Simulation summary

Calculations on Pm-3m VIr3(111) on P63/mmc Nb2GaC(0001) with r2SCAN+rVV10 yield an interface separation energy of 5.91 J/m2, a shortest nearest-neighbour distance across the interface of 2.54 Å and a contact potential of 0.68 eV.
Calculations on molybdenum dioxydibromide [Cc, #9] with r2SCAN+rVV10 yield an in-plane conduction-band effective mass of 0.71 m_0, a density of states effective mass for electrons of 2.7 m_0, an effective density of states in the conduction band at 300 K of 1.1e+20 cm⁻³, an energy of the next conduction band above the lowest one of 0.09 eV, an effective hole mass of 1.5 m_0 and an in-plane effective mass of holes of 1.4 m_0.